Calculated properties

With LDA, we obtain for Pb2MnSc3 (#164) (remark: another spin order may be lower) a total magnetization per formula unit of 2.06 μ_B. With vdW-DF-cx, we obtain for Co4Fe2Si3Ge (#25) (remark: another spin order may be lower) a total magnetization per formula unit of 4.35 μ_B.